Calculated properties

Within r2SCAN+U, Ni2SiO4 (Fd-3m) (at 300 K) is found to have a frequency ω at which the normalized cumulative κL reaches 50% of 91 cm^-1 and a frequency ω at which the normalized cumulative κL reaches 90% of 208 cm^-1.
KGa(SeO3)2 (No. 62) (at 300 K) was studied in r2SCAN, where its frequency ω at which the normalized cumulative κL reaches 50% equals 59 cm^-1 and its frequency ω at which the normalized cumulative κL reaches 90% equals 158 cm^-1.
Sr2ScGaSe5 (Cmc21) (at 300 K) was studied in r2SCAN+rVV10, where its frequency ω at which the normalized cumulative κL reaches 50% equals 43 cm^-1 and its frequency ω at which the normalized cumulative κL reaches 90% equals 117 cm^-1.
Within r2SCAN, monoclinic magnesium nickel hydride (at 300 K) is found to have a frequency ω at which the normalized cumulative κL reaches 50% of 70 cm^-1 and a frequency ω at which the normalized cumulative κL reaches 90% of 181 cm^-1.
Within r2SCAN, PdAu2O4 (No. 130) (at 600 K) is found to have a frequency ω at which the normalized cumulative κL reaches 50% of 67 cm^-1 and a frequency ω at which the normalized cumulative κL reaches 90% of 153 cm^-1.
Within r2SCAN, La3NbO7 (Pnma) (at 300 K) is found to have a frequency ω at which the normalized cumulative κL reaches 50% of 59 cm^-1 and a frequency ω at which the normalized cumulative κL reaches 90% of 283 cm^-1.
Within r2SCAN, NiAs-type titanium(II) sulfide (at 600 K) is found to have a frequency ω at which the normalized cumulative κL reaches 50% of 115 cm^-1 and a frequency ω at which the normalized cumulative κL reaches 90% of 217 cm^-1.
Sc4Te5Se (No. 12) (at 300 K) was studied in r2SCAN+rVV10, where its frequency ω at which the normalized cumulative κL reaches 50% equals 40 cm^-1 and its frequency ω at which the normalized cumulative κL reaches 90% equals 104 cm^-1.